{"formula": "Sn3As2S6", "sg": "P-3", "xc": "TM", "unit cell volume (11 atoms) [Å³]": 270.1}
{"formula": "C2F2NaO6Rb5", "sg": "#6", "xc": "PBEsol", "unit cell volume (16 atoms) [Å³]": 288.2, "volume per atom [Å³]": 18.01}
{"formula": "CuIr2Zn", "sg": "#99", "xc": "r2SCAN", "unit cell volume [Å³]": 53.74, "number of atoms in the cell": 4}
{"formula": "FInSe", "sg": "#12", "xc": "r²SCAN+rVV10", "unit cell volume [Å³]": 253.2, "number of formula units Z": 4}
{"formula": "WZr", "sg": "#227", "xc": "r²SCAN+SOC", "unit cell volume (16 atoms) [Å³]": 294.7}
{"formula": "NiAs-type titanium arsenide", "xc": "PET-OMAD-S (machine-learned potential)", "unit cell volume (Z = 2) [Å³]": 68.20}
{"formula": "Fe6AlGe", "sg": "P4/mmm", "xc": "HSE06", "remark": "doubtful: it relaxed to a cell whose proportions differ from the given one's by over 8%", "unit cell volume [Å³]": 103.8, "number of atoms in the cell": 8}
{"formula": "LiBiO3", "sg": "R-3c", "xc": "SevenNet-0 (machine-learned potential)", "unit cell volume (hexagonal axes, 30 atoms) [Å³]": 380.6}
{"formula": "cobalt digermanide", "sg": "#225", "xc": "PBEsol", "unit cell volume (12 atoms) [Å³]": 174.6}
{"formula": "MgSSeTe2Tl2", "sg": "#1", "xc": "MACE-MPA-0 (machine-learned potential)", "unit cell volume [Å³]": 235.6, "number of formula units Z": 1}
{"formula": "GdAgCd10O8S4", "sg": "P1", "xc": "r2SCAN", "unit cell volume [Å³]": 405.6, "number of formula units Z": 1}
{"formula": "Hf2LiTi", "sg": "#123", "xc": "HISS", "unit cell volume [Å³]": 80.24, "number of atoms in the cell": 4}
{"formula": "KO5PZr", "sg": "#15", "xc": "optPBE-vdW", "unit cell volume [Å³]": 449.5, "number of formula units Z": 4}
{"formula": "Ag5Au6Sb", "sg": "Immm", "xc": "r2SCAN", "unit cell volume [Å³]": 432.7, "number of formula units Z": 2}
{"formula": "CaGe4Ir4Sr", "sg": "#65", "xc": "MS-PBEl", "unit cell volume [Å³]": 368.4, "number of formula units Z": 2}
{"formula": "Pb2HgSn3S6", "sg": "C2/m", "xc": "optB88-vdW", "unit cell volume (24 atoms) [Å³]": 636.6}